Simulation summary

1. Fm-3m LaTe(100) on I-42m Cu2ZnGeSe4(001): r²SCAN+rVV10 (remark: this method failed a lab check: work of separation) work of separation W_sep 1.49 J/m^2
2. HfO2 (010) [Pbca] on cubic ZnAl2S4 (100): r²SCAN+rVV10 work of separation W_sep 1.64 J/m^2, minimum atom–atom distance between film and substrate 1.75 Å, potential step due to the interface dipole -1.55 eV